First-principles data

Q: What does r2SCAN give for HfNbSi [Ima2] (constrained to the HfWSi lattice)?
A: The bulk resistivity at room temperature is 24.5 μΩ-cm.